First-principles data

crystal & space group & method & remark & unit cell volume [Å³] & number of atoms in the cell \\
\hline
monoclinic Mg$_2$Cd$_3$Co$_3$O$_8$ & Pm, No. 6 & DFT (PBEsol) & not the ground state & 207.9 & 16 \\